Calculations on Y2Co2Ga (space group P4/mbm, no. 127) with PBEsol yield a cell volume of 177.3 Å³, a number of atoms in the cell of 10 and a volume per atom of 17.73 Å³.

Calculations on WAlSe4 (space group C2/m) with GAM yield a unit cell volume of 563.0 Å³ and a number of atoms in the cell of 24.

Calculations on HfTa2Ge (space group P42/n, no. 86) with r2SCAN+rVV10 yield a volume of the conventional unit cell (Z = 8) of 574.7 Å³.

With PET-OMat-S (machine-learned potential), we obtain for SnGe2SeTe2 (space group I4/mmm, no. 139) a volume of the conventional unit cell of 328.0 Å³ and a number of atoms in the cell of 12.

Calculations on La3LuO6 (space group R-3, no. 148) with MACE-MPA-0 (machine-learned potential) yield a unit cell volume (hexagonal axes) of 1038 Å³, a number of formula units Z of 6 and a volume per atom of 17.30 Å³.

With r2SCAN, we obtain for BaSrZrNbO6 (space group F-43m, no. 216) a unit cell volume of 560.4 Å³ and a number of formula units Z of 4.

Calculations on Sc3CoZn2 (space group P4/mmm, no. 123) with PBEsol yield a unit cell volume (Z = 1) of 101.1 Å³ and a volume per atom of 16.85 Å³.

Calculations on cubic PbZrO3 (space group Pm-3m) with PBEsol yield a volume of the unit cell (5 atoms) of 70.98 Å³.